{"compound": "V6GaSi(111) surface", "space_group": "Pm-3, No. 200", "system": "terminated by half a layer of Si, with 3 V beneath", "method": "r2SCAN", "work function [eV]": 4.0}